Simulation summary

Crystal; Space group; Theory; Lowest optical phonon at the zone centre (negative if imaginary) [cm⁻¹]; Mean linear thermal expansion coefficient at 300 K [10⁻⁶/K]; Thermal expansion coefficient across the c axis at 300 K [10⁻⁶/K]; Thermal expansion coefficient along the c axis at 300 K [10⁻⁶/K]; Mean Grüneisen parameter at 300 K; Heat capacity at constant pressure at 300 K [J/(mol K)]
CaCd2P2; P-3m1; PET-OMAD-S (machine-learned potential); 74.79; 13.04; 17.30; 4.514; 1.320; 118.80